{"formula": "B19 AuCd", "xc": "r2SCAN", "nearest-neighbour Au–Cd distance [Å]": 2.91}
{"formula": "La2Mg3Cu2", "sg": "C2/m", "xc": "r2SCAN", "Cu–Cu nearest-neighbor distance [Å]": 2.47, "nearest-neighbour Mg–Cu distance [Å]": 2.70, "nearest-neighbour La–Cu distance [Å]": 2.89}
{"formula": "HgAsCl3", "sg": "P21/c", "xc": "r²SCAN+rVV10", "nearest-neighbour As–Cl distance [Å]": 2.20, "nearest-neighbour Hg–As distance [Å]": 3.08}
{"formula": "Ca2Pt4ZnSi3", "sg": "P-4m2", "xc": "r2SCAN", "nearest-neighbour Pt–Si distance [Å]": 2.35, "nearest-neighbour Pt–Zn distance [Å]": 2.50, "nearest-neighbour Ca–Pt distance [Å]": 3.18}
{"formula": "C6H10Cl2N2", "sg": "P-1", "xc": "r²SCAN+rVV10", "nearest-neighbour H–N distance [Å]": 1.04, "nearest-neighbour C–H distance [Å]": 1.08, "C–C nearest-neighbor distance [Å]": 1.38, "nearest-neighbour H–Cl distance [Å]": 2.06}
{"formula": "Y4SiSbSe2", "sg": "P2/m", "xc": "r²SCAN+rVV10", "nearest-neighbour Y–Si distance [Å]": 2.86, "nearest-neighbour Y–Se distance [Å]": 2.92, "nearest-neighbour Y–Sb distance [Å]": 2.98}
{"formula": "Sr2P4O12·6H2O", "sg": "P-1", "xc": "r2SCAN", "nearest-neighbour H–O distance [Å]": 0.97, "nearest-neighbour P–O distance [Å]": 1.48, "nearest-neighbour Sr–O distance [Å]": 2.51}
{"formula": "V2IrPd", "sg": "Pmmn", "xc": "r2SCAN", "nearest-neighbour V–Ir distance [Å]": 2.63, "nearest-neighbour V–Pd distance [Å]": 2.67}